Simulation summary

We ran DFT (r2SCAN) on Ca3Ag4Sn4 in Immm and found that its energy above the convex hull is 37 meV atom⁻¹, its crystal binding energy relative to isolated atoms is 3.22 eV/atom, its DOS at EF is 0.25 per eV per atom, its Sommerfeld parameter γ from the bare DOS at EF is 6.5 mJ/(mol K²), its volumetric mass density is 6.41 g/cc and its formation energy with SOC is -0.427 eV/atom. When Ba2Pt in P42/mnm is calculated with DFT (r2SCAN), the energy above the convex hull is 0.0 meV atom⁻¹, the crystal binding energy relative to isolated atoms is 3.97 eV/atom, the DOS at EF is 0.35 per eV per atom, the Sommerfeld parameter γ from the bare DOS at EF is 2.46 mJ/(mol K²), the volumetric mass density is 5.96 g/cc and the formation energy with SOC is -0.671 eV/atom.